Computed values

At the r2SCAN+rVV10 level, Ba2YInSe5 (space group Cmc21) shows an enthalpy of formation of -1.94 eV per atom.
According to r2SCAN+rVV10, InTbBa<sub>3</sub>S<sub>6</sub> (space group R-3c, #167) has a splitting of the top two valence bands of 0.00 eV.
At the r2SCAN meta-GGA level, YCrPoO6 (space group P-31c) shows a hull distance of 136 meV atom⁻¹, a cohesive energy of the solid of 5.10 eV per atom, a density ρ of 6.38 g cm⁻³ and an E<sub>form</sub> (SOC) of -2.038 eV per atom.
According to r2SCAN+U, a neutral Sr vacancy in SrMn4O8 (space group C2/m) (Sr-rich) has a total magnetic moment change ΔM of -2 μB.
According to DFT (PBEsol), PdPtHf<sub>4</sub> (space group P4/mmm, #123) (-0.75% (001) biaxial strain) has an atomic volume of 18.7 A^3/atom.
According to r2SCAN meta-GGA, Y3Hg2Ga4Ge2 (space group P-3m1) has a magnetic moment of 0.00 μB per atom.
At the DFT-LDA level, ZrNb<sub>4</sub>STe<sub>9</sub> (space group Cm, #8) shows a near-Fermi-level density of states (DOS, window half-width ≈ 0.4 eV) of 0.452 states/eV per atom.
According to rMS-RPBEl, Hg<sub>3</sub>PbTe<sub>4</sub> (space group Amm2, #38) (Imm2 site ordering) (remark: doubtful: it includes the strain energy of another functional's geometry) has an enthalpy of formation of -0.17 eV per atom.
According to r2SCAN meta-GGA, Cr<sub>7</sub>Mo (space group R-3m, #166) has an enthalpy of formation of 0.06 eV per atom.
At the r2SCAN+rVV10 level, WTiZrO<sub>7</sub> (space group P2<sub>1</sub>/c, #14) shows an enthalpy of formation of -3.05 eV per atom.
At the r2SCAN meta-GGA level, ScNaRbF<sub>5</sub> (space group C2/c, #15) shows a hull distance of 48 meV atom⁻¹, a cohesive energy of the solid of 4.93 eV per atom and a density ρ of 3.01 g cm⁻³.
According to r2SCAN meta-GGA, Fe<sub>2</sub>V<sub>3</sub> (space group P4/mmm, #123) has a V 3d PDOS at E<sub>F</sub> (states/eV/V atom) of 0.87 and a Fe 3d PDOS at E<sub>F</sub> (states/eV/Fe atom) of 0.40.
At the r2SCAN meta-GGA level, UFe4P12 (space group Im-3) shows a conduction-band effective mass of 11.00 m0.
At the PET-OMAD-S (machine-learned potential) level, beryllium cadmium tin phosphide (BeCdSn$_{2}$P$_{4}$) (space group I$\bar{4}$) shows a softest optical mode frequency at q = 0 (negative if unstable) of 74.10 1/cm, a direction-averaged lattice contribution to the thermal conductivity at room temperature of 17.32 W/m·K, a lattice thermal conductivity κ<sub>⊥</sub> (normal to c) at room temperature of 17.84 W/m·K, a κ<sub>L</sub> along the c axis at room temperature of 16.28 W/m·K and a direction-averaged lattice contribution to the thermal conductivity at room temperature with every element isotopically pure of 18.31 W/m·K.
At the r2SCAN+rVV10 level, Lu<sub>2</sub>PoS<sub>2</sub> (space group Immm, #71) shows a density ρ of 7.24 g cm⁻³, an E<sub>compound</sub> − E<sub>competing</sub> phases of 21 meV atom⁻¹ and a cohesive energy of the solid of 5.49 eV per atom.
At the r2SCAN shifted to the HSE06 gap level, Be<sub>2</sub>K<sub>2</sub>Rb<sub>4</sub>O<sub>5</sub> (space group C2/m, #12) shows a static index of refraction (electronic only) of 1.68, an optical dielectric constant of 2.81, an index of refraction n for 589 nm light of 1.70, a long-wavelength birefringence of 0.005, a birefringence value (Δn) at λ = 589 nm of 0.003 and an Abbe number (ν<sub>d</sub>) of 32.
At the PBEsol+DMFT at 600 K with a fixed double counting, paramagnetic level, Co<sub>9</sub>MnZrTm<sub>5</sub>Si<sub>2</sub> (space group P3m1, #156) (remark: 4f levels left out; 4f moments left out) shows a charge gap of the paramagnetic DMFT solution of 0.0 eV, an instantaneous on-site magnetic moment m<sub>inst</sub> (DMFT) of 2.87 μB and a local magnetic moment at long times in dynamical mean-field theory of 2.28 μB.
According to HSE06 hybrid DFT, a neutral Ir-site vacancy (VIr) (4-fold site) in Ga<sub>4</sub>AgIr<sub>3</sub>Sr<sub>2</sub> (space group P-4m2, #115) (supercell size: 30 atoms) has a near-Fermi-level density of states (DOS, window half-width ≈ 0.4 eV) of 0.410 states/eV per atom.
At the HSE06 hybrid DFT level, SnS2O6F2 (space group P21/c) shows a theoretical band-gap energy of 5.62 eV.
At the r2SCAN meta-GGA level, Ga<sub>7</sub>CuBa<sub>2</sub> (space group P-4m2, #115) shows an enthalpy of formation of -0.44 eV per atom.
At the r2SCAN with spin–orbit coupling level, electrons in UMgBa<sub>2</sub>O<sub>6</sub> (space group Fm-3m, #225) (remark: The undoped crystal's own electrons and holes change the coefficient by 10 μV/K or more up to 10¹⁸ per cm³ at 900 K, and the second set's often at heavier doping and lower temperature too. Those values hang on the gap, and on giving electrons and holes the same relaxation time. r2SCAN usually makes a gap too narrow. HSE06 gives these bands a gap of 3.63 eV; The electrons are so heavy that they may hop rather than move in bands, which the calculation assumes) shows an absolute Seebeck coefficient S(T = 900 K) at doping level N = 1e+19 cm⁻³ of -621 μV K⁻¹ and an absolute Seebeck coefficient S(T = 900 K) at doping level N = 1e+20 cm⁻³ of -422 μV K⁻¹.
At the r2SCAN+D3(BJ)-ATM level, LuLaMgSiO<sub>6</sub> (space group R3, #146) (remark: doubtful: it includes the strain energy of another functional's geometry) shows an enthalpy of formation of -3.43 eV per atom.
According to r2SCAN meta-GGA, β-PaH<sub>3</sub> (space group Pm-3n, #223) has an electric field gradient V<sub>zz</sub> at H of -0.19 ×10²¹ V/m², a (V<sub>xx</sub> − V<sub>yy</sub>)/V<sub>zz</sub> at the H site of 0.27, a modulus of the hydrogen nuclear quadrupole coupling e²Qq/h of 0.013 MHz and a highest H NQR frequency of 0.010 MHz.
At the HSE06 hybrid DFT level, InAuSr (space group Pnma, #62) shows a theoretical band-gap energy of 0.00 eV.